DFT results

When Cs3TaS4 (I-43m) is calculated with PET-OMat-S (machine-learned potential), the minimum optical phonon frequency ω_min at the Γ point (imaginary modes negative) is 27.65 cm^-1.

We ran r2SCAN on ordered Ge0.5Si0.5O2 (I41md) (-1% uniaxial strain along [110]) and found that its minimum optical phonon frequency ω_min at the Γ point (imaginary modes negative) is 199.5 cm^-1, its lattice thermal conductivity at 300 K, averaged over x, y and z is 34.30 W m⁻¹ K⁻¹, its phonon thermal conductivity perpendicular to the c-axis at 300 K is 30.60 W m⁻¹ K⁻¹, its c-axis lattice thermal conductivity at 300 K is 41.71 W m⁻¹ K⁻¹ and its κl,avg (300 K, no isotope scattering) is 35.63 W m⁻¹ K⁻¹.

When CsY2TlTe4 (P-6m2) is calculated with rVV10+SOC, the minimum optical phonon frequency ω_min at the Γ point (imaginary modes negative) is 30.76 cm^-1.

When TiCu2Al (Fm-3m) is calculated with LDA, the minimum optical phonon frequency ω_min at the Γ point (imaginary modes negative) is 147.7 cm^-1.

We ran HSE06 on epsilon-Fe2N-type V2C and found that its minimum optical phonon frequency ω_min at the Γ point (imaginary modes negative) is 203.2 cm^-1.

We ran PBEsol on Hf3ZrO8 (P-4m2) and found that its minimum optical phonon frequency ω_min at the Γ point (imaginary modes negative) is 34.03 cm^-1, its lattice thermal conductivity at 300 K, averaged over x, y and z is 3.433 W m⁻¹ K⁻¹, its phonon thermal conductivity perpendicular to the c-axis at 300 K is 3.712 W m⁻¹ K⁻¹ and its κl,avg (300 K, no isotope scattering) is 3.436 W m⁻¹ K⁻¹.

We ran GAM on V3Sb (Pm-3n) (on the lattice of V3Ge) and found that its minimum optical phonon frequency ω_min at the Γ point (imaginary modes negative) is 148.9 cm^-1.

We ran SevenNet-0 (machine-learned potential) on L12 VPd3 (+2.4% biaxial strain in the (111) plane, other dimensions held) (remark: not the ground state) and found that its minimum optical phonon frequency ω_min at the Γ point (imaginary modes negative) is -67.65 cm^-1.

We ran PET-OMat-S (machine-learned potential) on ordered AlTlS0.5Se1.5 (P3m1) (-3% biaxial strain in the (0001) plane, other dimensions held) and found that its minimum optical phonon frequency ω_min at the Γ point (imaginary modes negative) is 31.66 cm^-1.

When Li3TaSe4 (P-43m) is calculated with PBEsol, the minimum optical phonon frequency ω_min at the Γ point (imaginary modes negative) is 53.53 cm^-1, the average high-frequency dielectric constant is 3.460, the zero-frequency electronic refractive index (directional average) is 1.860 and the refractive index difference ne − no is 0.000.

When ordered PtS1.5Te0.5 (P3m1) is calculated with BEEF-vdW (remark: doubtful: it relaxed to a cell whose proportions differ from the given one's by over 8%), the minimum optical phonon frequency ω_min at the Γ point (imaginary modes negative) is 16.02 cm^-1.

We ran PBEsol on V2In3 (C2/m) and found that its minimum optical phonon frequency ω_min at the Γ point (imaginary modes negative) is 72.07 cm^-1.

We ran PET-OMat-S (machine-learned potential) on Mn2AlZn (P4/mmm) and found that its minimum optical phonon frequency ω_min at the Γ point (imaginary modes negative) is -47.63 cm^-1.

We ran HSE06 on Fe2NiGa (F-43m) and found that its minimum optical phonon frequency ω_min at the Γ point (imaginary modes negative) is -261.9 cm^-1.

When SiP (C2/m) (+3% uniaxial strain along [010], other dimensions held) is calculated with rVV10, the minimum optical phonon frequency ω_min at the Γ point (imaginary modes negative) is 93.80 cm^-1.

When Sr2TiNbO6 (I4/m) is calculated with PBEsol, the minimum optical phonon frequency ω_min at the Γ point (imaginary modes negative) is 21.48 cm^-1.

We ran LDA on Ba2IrAuN (P4/mmm) and found that its minimum optical phonon frequency ω_min at the Γ point (imaginary modes negative) is 30.30 cm^-1.

We ran PBEsol on Sc2SbTe (P4/mmm) and found that its minimum optical phonon frequency ω_min at the Γ point (imaginary modes negative) is 47.99 cm^-1.

When ordered GaSb0.5P0.5 (I-42d) is calculated with SevenNet-l3i5 (machine-learned potential), the minimum optical phonon frequency ω_min at the Γ point (imaginary modes negative) is 78.61 cm^-1.

We ran SevenNet-0 (machine-learned potential) on Cs2PdClBr3 (Amm2) and found that its minimum optical phonon frequency ω_min at the Γ point (imaginary modes negative) is 37.35 cm^-1.

We ran optPBE-vdW on HfRuNiZn (Pmmm) and found that its minimum optical phonon frequency ω_min at the Γ point (imaginary modes negative) is 125.4 cm^-1.

We ran SOGGA on Ta3Ni (Pm-3n) and found that its minimum optical phonon frequency ω_min at the Γ point (imaginary modes negative) is 92.97 cm^-1.

When ZnTiCl6 (Fm-3m) is calculated with r2SCAN, the minimum optical phonon frequency ω_min at the Γ point (imaginary modes negative) is -69.72 cm^-1.

When Zr3PtAl3Ge2 (P-62m) is calculated with PBEsol, the minimum optical phonon frequency ω_min at the Γ point (imaginary modes negative) is 59.18 cm^-1, the basal-plane resistivity due to electron-phonon scattering at 300 K is 158.1 micro-ohm cm, the phonon-limited electrical resistivity ρc at 300 K is 317.3 micro-ohm cm, the λep is 1.062 and the electronic MFP λe (T = 300 K) is 1.619 nm.

We ran PBEsol on CaAl2SeTe3 (P1) (remark: doubtful: the cells may differ in a second way, such as a distortion that only some of them made, so their differences needn't come from the stated change) and found that its minimum optical phonon frequency ω_min at the Γ point (imaginary modes negative) is 53.96 cm^-1.

When K2NiF4-type Rb2MgF4 (I4/mmm) is calculated with MACE-MPA-0 (machine-learned potential), the minimum optical phonon frequency ω_min at the Γ point (imaginary modes negative) is 75.78 cm^-1.

We ran PBEsol on Cs2RbRhCl6 (Fm-3m) (+4.5% shear strain between [110] and [001]) and found that its minimum optical phonon frequency ω_min at the Γ point (imaginary modes negative) is -27.35 cm^-1, its average high-frequency dielectric constant is 3.173 and its zero-frequency electronic refractive index (directional average) is 1.781.

When MoPt2 (Immm) (-1.6% biaxial strain in the (100) plane) is calculated with PET-OMat-S (machine-learned potential), the minimum optical phonon frequency ω_min at the Γ point (imaginary modes negative) is 105.5 cm^-1.

We ran HSE06 on SrZnCuGe2 (I-4m2) and found that its minimum optical phonon frequency ω_min at the Γ point (imaginary modes negative) is 62.29 cm^-1.

We ran r2SCAN on ordered MgSe0.125S0.125Te0.75 (Pm) (-2% uniaxial strain along [010]) and found that its minimum optical phonon frequency ω_min at the Γ point (imaginary modes negative) is 41.58 cm^-1.

When HfPt2 (Cmcm) is calculated with SevenNet-0 (machine-learned potential), the minimum optical phonon frequency ω_min at the Γ point (imaginary modes negative) is 23.77 cm^-1.

When skippenite (Bi2Se2Te) (R-3m) is calculated with LDA, the minimum optical phonon frequency ω_min at the Γ point (imaginary modes negative) is 46.03 cm^-1.